Compound  Symmetry  System  Theory  Remark  Result
Mo2NiRu  P4/mmm  -  r2SCAN  metallic, and in good metals electrons carry most of the heat  electronic part of the thermal conductivity at 300 K derived from the electrical resistivity via the W–F law 56 W m-1 K-1; B/G ratio 2.25; vl 6.46 km/s; S-wave velocity VS 3.41 km/s; average acoustic velocity 3.81 km/s; Debye characteristic temperature 474 K; κ_min 1.3 W m-1 K-1
B19 MoRh  Pmma  shear strain of +3% between the [100] and [001] directions  PET-MAD-S 1.6 (machine-learned potential)  -  strain energy 3.977 meV/atom; shear stress component 2.958 GPa
Ru6Rh6CuNi3  Fmm2  -  r2SCAN+rVV10  -  volume per atom 12.8 A^3/atom
PbBi7O8Cl8(001) surface  Pmm2  -  r2SCAN+rVV10  -  E_surf 0.20 J/m2
BaThRe4Si4C2  P4/mmm  -  r2SCAN  -  formation energy from the elements -0.30 eV atom⁻¹
LaY2Sc3O9  Cm  in the LaY2Lu3O9 lattice  r2SCAN  -  electron band mass 1.20 m_e
Mg6Ag5Al  Immm  -  r2SCAN  -  CIELAB lightness 92; CIELAB a* (+ red, − green) -1; CIELAB yellow-blue coordinate b* -1; CIELAB chroma C* 2
Ag9Zn2In  P4/mmm  -  r2SCAN  -  absorptive part of the interband relative permittivity at 0.5 eV 94; absorptive part of the interband relative permittivity at 0.75 eV 31; absorptive part of the interband relative permittivity at 1 eV 13; absorptive part of the interband relative permittivity at 1.25 eV 6.8; absorptive part of the interband relative permittivity at 1.5 eV 6.0; absorptive part of the interband relative permittivity at 2 eV 7.4
Hf (0001)/Ni2Si (101) interface  -  -  r2SCAN+rVV10  this method failed its lab check  work of separation 4.48 J/m2; work of adhesion (capped at twice the metal surface energy) 4.33 J/m2; θc 0 deg
HZO  P-1  O vacancy defect (Vac_O), Wyckoff 2i, at 0.43 0.17 0.34 in direct coordinates  r2SCAN with HSE06 band edges  further charges may be stable  zero-phonon line for hole capture in charge state +1 3.48 eV; Franck–Condon shift for hole capture at charge +1 1.08 eV; ⟨ħω⟩ (h⁺ capture, initial q = +1) 51 meV; lower-bound estimate of the Huang–Rhys parameter S for hole trapping in charge state +1 21.0; ΔEb (classical, nonradiative hole capture, q = +1) 1.32 eV; luminescence peak if a centre of charge +1 captures a hole radiatively 2.39 eV
BaSrAuSi3  Fmmm  -  r2SCAN  -  Ba 5d contribution to N(EF) in states per eV per Ba atom 0.30; Sr 4d contribution to N(EF) in states per eV per Sr atom 0.16; Au 5d contribution to N(EF) in states per eV per Au atom 0.020; Si 3p contribution to N(EF) in states per eV per Si atom 0.12
Li2CuMgF6  P1  -  HSE06  -  calculated VBM–CBM gap 4.86 eV
LiSAF  P-31c  -  r2SCAN  -  average Li vibrational frequency ωav 370 1/cm; average Sr vibrational frequency ωav 137 1/cm; average Al vibrational frequency ωav 464 1/cm; average F vibrational frequency ωav 306 1/cm
Y2ScHfN4  P2/m  -  r2SCAN  -  wavelength of the dip in reflectivity 630 nm; reflectance at the dip 1 %
Rb3GePSe7  P-1  H interstitial (H_i)  r2SCAN+rVV10 with HSE06 band edges  further charges may be stable  ε(-/+) − Ev 1.22 eV; Ec − ε(-/+) 1.28 eV
O3-NaScO2  R-3m  -  PET-OMAD-S (machine-learned potential)  -  C44 47.92 GPa; VRH Poisson's ratio 0.218; polycrystalline longitudinal sound velocity 7.507 km/s; polycrystalline shear wave velocity 4.507 km/s; elastic Debye temperature θD 655.5 K